Computed values

Q: What does r2SCAN+rVV10 give for SrPd2Bi2 (C2/m)?
A: The NN Pd–Bi separation is 2.72 Å and the NN Sr–Pd separation is 3.44 Å.

Q: What does DFT (r2SCAN) give for Li3Mg2TaO6 (C2/m)?
A: The NN Ta–O separation is 1.99 Å, the NN Mg–O separation is 2.08 Å and the NN Li–O separation is 2.14 Å.

Q: What does r2SCAN+rVV10 give for Sr5Au2N2 (C2/m)?
A: The NN Sr–N separation is 2.34 Å and the nearest-neighbour Au–Au distance is 2.74 Å.

Task: estimate the r2SCAN+rVV10 result for C9H10BF4NO2 (P-1).
Answer: NN H–O separation 0.98 Å, NN H–N separation 1.03 Å, NN C–H separation 1.08 Å, NN C–O separation 1.23 Å, nearest-neighbour C–C distance 1.34 Å and NN B–F separation 1.39 Å

Q: What does DFT (r2SCAN) give for Sr4Th3UN8 (R-3m)?
A: The NN U–N separation is 2.36 Å, the NN Th–N separation is 2.47 Å and the NN Sr–N separation is 2.74 Å.

Q: What does r2SCAN+U+rVV10 give for CsNaWBr6 (P-31c)?
A: The NN W–Br separation is 2.56 Å, the NN Na–Br separation is 2.90 Å and the NN Cs–Br separation is 3.56 Å.

Task: estimate the DFT (r2SCAN) result for Ra6NpO8 (Fm-3m).
Answer: NN Np–O separation 2.19 Å and NN Ra–O separation 2.81 Å

Q: What does r2SCAN+U give for Cu5F8 (C2/m)?
A: The NN Cu–F separation is 1.91 Å.